Simulation summary

Crystal & Space group & Case & Method & Remark & Result & observed \\
\hline
tetragonal SrTiO3 & I4/mcm & (001) surface, ending in TiO2 over SrO, from the bulk band edges & hybrid DFT (HSE06) & - & surface electron affinity (EA) 3.88 eV & SrTiO3 (Pm-3m): surface electron affinity = 3.9 eV \\
Mn$_2$F$_7$ & C2/m & - & r2SCAN+U & - & distance between the nearest manganese and fluorine atoms 1.75 Å & - \\
Pd$_2$Pt$_2$NiCu$_3$ & P4/mmm & SL with (m, n) = (2, 2) & DFT (PBEsol) & - & crystal density 13.56 g/cc; average nearest-neighbor distance 2.596 Å; length of lattice vector a 3.850 Å; c-axis lattice parameter 14.08 Å; avg. distance from Pd to its 8 NNs 2.602 Å; avg. distance from Pt to its 8 NNs 2.615 Å & - \\
Mn$_3$Co$_4$Al & I4/mmm & - & DFT (r2SCAN) & - & 1D u$_{rms}$(Mn) at 0 K 0.037 Å; 1D u$_{rms}$(Co) at 0 K 0.037 Å; 1D u$_{rms}$(Al) at 0 K 0.046 Å & - \\
Bi$_2$Sb$_2$S$_3$ & R$\bar{3}$m & (10$\bar{1}$7) surface & r2SCAN+rVV10 & - & WF 4.30 eV & - \\
RbYCuSe$_3$ & P2$_1$/m & - & r2SCAN+rVV10 & - & ΔE$_f$ -1.37 eV atom⁻¹ & - \\
Y$_6$Ag$_2$Ge & P$\bar{6}$2m & - & DFT (r2SCAN) & - & average atomic basin volume of yttrium from Bader analysis 21.6 Å3; average atomic basin volume of silver from Bader analysis 38.9 Å3; average atomic basin volume of germanium from Bader analysis 36.3 Å3 & - \\
La$_5$InTe$_4$ & I4/m & neutral $\mathrm{V_{Te}}$, pure-element reservoirs, 30-atom supercell & hybrid DFT (HSE06) & doubtful: it includes the strain energy of another functional's geometry & E$_f$ 4.42 eV & - \\
Ti6IrTe2 & P-62m & - & DFT (r2SCAN) & - & Te-site V$_{zz}$ -4.05 ×10²¹ V/m²; (V$_{xx}$ − V$_{yy}$)/V$_{zz}$ at the Te site 0.00 & - \\
Ba2RuF8 & C2/m & (20-1) surface, ending in F over F and Ba, from the bulk band edges & DFT (r2SCAN) & - & surface electron affinity (EA) 5.78 eV & - \\
LuPtAl & P$\bar{6}$2m & - & DFT (r2SCAN) & - & net magnetic moment μ 0.00 μB per atom & - \\
TlBiVBr6 & P-31c & - & r2SCAN+U+rVV10 & - & energy above the hull (EAH) 42 meV/atom; crystal density 5.11 g/cc; heat of formation with spin-orbit effects included -0.892 eV atom⁻¹ & - \\
V$_6$GaSi & Pm$\bar{3}$ & (1 1 1) surface, a half-occupied layer of Si termination above 3 V & DFT (r2SCAN) & - & WF 4.01 eV & - \\
LiSc$_3$Br$_8$ & R$\bar{3}$m & Li hopping between interstitial positions, path: the easiest & r2SCAN+rVV10 on a learned potential's paths & - & diffusion barrier 0.38 eV & - \\
BiTeSe & C2/m & - & HSE06 with spin–orbit coupling & - & S (undoped, third-best conducting axis, 300 K) -58 μV/K; S (undoped, third-best conducting axis, 600 K) 100 μV/K; S (undoped, third-best conducting axis, 900 K) 147 μV/K & - \\
YIrF$_6$ & R$\bar{3}$ & $\mathrm{O_{F}}$ & r2SCAN with HSE06 band edges & further charges may be stable & zero-phonon line energy E$_{ZPL}$ for capture of a hole by the defect with charge -1 2.28 eV; lattice relaxation energy for hole capture by the -1 charge state 0.94 eV; classical hole capture barrier (q = -1) 0.48 eV; peak emission energy E$_{em}$ for hole capture at charge -1 (if radiative) 1.34 eV & - \\